Calculations on orthorhombic CaPdZn₂Ga in Imm2 with DFT (r2SCAN) yield a hull distance of 75 meV atom⁻¹, an atomization energy per atom of 2.87 eV atom⁻¹, a DOS at EF of 0.41 per eV per atom, an unrenormalized Sommerfeld coefficient γ0 of 4.90 mJ/(mol K²) and a volumetric mass density of 6.15 g/cc. Calculations on monoclinic Ni₂PdPt₆ in C2/m with DFT (r2SCAN) yield a hull distance of 5 meV atom⁻¹, an atomization energy per atom of 5.37 eV atom⁻¹, a DOS at EF of 0.77 per eV per atom, an unrenormalized Sommerfeld coefficient γ0 of 16.29 mJ/(mol K²), a volumetric mass density of 17.74 g/cc and a ΔHf (incl. SOC) of -0.084 eV atom⁻¹. Calculations on triclinic Li₆Ni₅O₁₀ in P-1 with r²SCAN+U yield a hull distance of 70 meV atom⁻¹, a DOS at EF of 0.19 per eV per atom, an unrenormalized Sommerfeld coefficient γ0 of 9.2 mJ/(mol K²) and a volumetric mass density of 4.42 g/cc. Calculations on tetragonal ordered Mg₁.₅Zn₀.₅Ag in P4/mmm with DFT (r2SCAN) yield a hull distance of 20 meV atom⁻¹, an atomization energy per atom of 2.22 eV atom⁻¹, a DOS at EF of 0.28 per eV per atom, an unrenormalized Sommerfeld coefficient γ0 of 1.95 mJ/(mol K²) and a volumetric mass density of 5.51 g/cc.